DFT results

Calculations on MnRu₂Co [P3m1] with DFT-r2SCAN (remark: another spin order may be lower) yield a total magnetic moment of 3.95 μB per formula unit.

With DFT-r2SCAN, we obtain for ThAl₃C [Cmcm] a total magnetic moment of 0.00 μB per formula unit.

Calculations on CaRuIrSi2 [I-4m2] with DFT-r2SCAN yield a total magnetic moment of 0.00 μB per formula unit.

Calculations on elpasolite Cs₂KInF₆ [Fm3̄m] with DFT-HSE06 yield a total magnetic moment of 0.00 μB per formula unit.